DFT results

As2Fr2MnNa [Ibam] was studied in r²SCAN+rVV10, where its sizes of spin moments (with spin-orbit coupling, Mn) equals 3.93 μB and its net spin moment (with spin-orbit coupling) equals 4.00 μB per formula unit.
Pa2RbS5 [Immm] was studied in r²SCAN+rVV10, where its sizes of spin moments (with spin-orbit coupling, Pa) equals 0.40 μB and its net spin moment (with spin-orbit coupling) equals 0.91 μB per formula unit.
Within r²SCAN+U+rVV10, Tl3MnBr5 [I4/mcm] is found to have a sizes of spin moments (with spin-orbit coupling, Mn) of 4.40 μB.
Within DFT-r2SCAN, Ir3Ti2Zr3 [P63/mcm] is found to have a sizes of spin moments (with spin-orbit coupling, Ti) of 0.23 μB.
NiPt4Rh4 [I4/mmm] was studied in DFT-r2SCAN, where its sizes of spin moments (with spin-orbit coupling, Ni) equals 1.09 μB, its sizes of spin moments (with spin-orbit coupling, Rh) equals 0.68 μB, its sizes of spin moments (with spin-orbit coupling, Pt) equals 0.32 μB and its net spin moment (with spin-orbit coupling) equals 4.88 μB per formula unit.
Fe2PaF11 [Ibam] was studied in r²SCAN+U, where its sizes of spin moments (with spin-orbit coupling, Fe) equals 4.08 μB.
Within r²SCAN+rVV10, PuRb2ScTe4 [P2/m] is found to have a sizes of spin moments (with spin-orbit coupling, Pu) of 4.78 μB.
Within r²SCAN+U, Li2Pb2CuB4O10 [C2/c] is found to have a sizes of spin moments (with spin-orbit coupling, Cu) of 0.71 μB and a net spin moment (with spin-orbit coupling) of 1.00 μB per formula unit.
Within DFT-r2SCAN, PbBiCu4FeS6 [Pmc21] is found to have a sizes of spin moments (with spin-orbit coupling, Fe) of 3.24 μB.
Within r²SCAN+U, Rb2UOCl5 [I4mm] is found to have a sizes of spin moments (with spin-orbit coupling, U) of 0.73 μB and a net spin moment (with spin-orbit coupling) of 0.94 μB per formula unit.
Cl14FeHg [C2] was studied in r²SCAN+rVV10, where its sizes of spin moments (with spin-orbit coupling, Fe) equals 3.10 μB.
F7GePu [P21] was studied in r²SCAN+U, where its sizes of spin moments (with spin-orbit coupling, Pu) equals 4.24 μB and its net spin moment (with spin-orbit coupling) equals 4.85 μB per formula unit.